* grossite CaAl4O7: Boltzmann equation in r2SCAN wave-like tunneling fraction of the lattice thermal conductivity at 300 K from the Boltzmann transport equation with r2SCAN 6.98 %, lattice thermal conductivity anisotropy ratio κ_max/κ_min at 300 K (BTE, r2SCAN) 1.53, lattice thermal conductivity along the least conductive direction at 300 K (r2SCAN) 8.03 W/m·K, ⟨Γ/ω⟩ (phonon BTE, r2SCAN, 300 K) 1.18 %, Tr(κ_L)/3 at 300 K from DFT (r2SCAN) and the Boltzmann transport equation 9.70 W/m·K
* Ag2BeSiS4 (I-4, #82): HSE06 theoretical E_gap 3.4 eV
* CoIr2Pd (R-3m, #166): r2SCAN + spin-orbit coupling Co orbital moment for magnetization along the c axis 0.111 μB
* La2Ni3Ge (P-6m2, #187), ε_biax = +0.5% in the (0001) plane: LDA electronic DOS in a window of about ±0.2 eV centered on the Fermi energy 0.646 states/eV per atom, strain energy per atom 0.544 meV/atom, mean in-plane stress σ_∥ (positive = tensile) 0.933 GPa
* C8H3Cl3N2O2 (P-1, #2): r2SCAN+rVV10 energy separation between the two highest valence bands 0.01 eV
* UNi2B2C (I4/mmm, #139), uniaxial ε_[110] = +2.25%, ε_⊥ = 0: r2SCAN electronic DOS in a window of about ±0.4 eV centered on the Fermi energy 0.773 states/eV per atom, maximum local spin moment 1.797 μB
* SrO (P63/mmc): r2SCAN effective mass of holes in the a–b plane 4.0 mₑ, c-axis hole mass m_h,c 0.46 mₑ
* MnTe2 (P63/mmc): LDA (remark: not the ground state) theoretical E_gap 0.0 eV
* BaCaGeO4 (P21/m, #11): r2SCAN average atomic basin volume of barium from Bader analysis 25.1 Å³, average atomic basin volume of calcium from Bader analysis 12.2 Å³, average atomic basin volume of germanium from Bader analysis 7.8 Å³, average atomic basin volume of oxygen from Bader analysis 16.9 Å³
* AgBiF4 (P4/mmm, #123): r2SCAN theoretical direct band gap with SOC 1.98 eV
* LaBi3Se6 (P21/m, #11), Bi self-interstitial (Bi_i): r2SCAN+rVV10 with HSE06 band edges (remark: further charges may be stable) number of unpaired electrons in the +3 charge state 0.00, number of unpaired electrons in the +2 charge state 1, number of unpaired electrons in the +1 charge state 0.00
* AcHgTl (P63/mmc, #194): r2SCAN+rVV10 theoretical E_gap 0.0 eV